Calculated properties

r2SCAN meta-GGA predicts that Sc5Te6 (C2/m) has a volume of 27.3 Å³ per atom.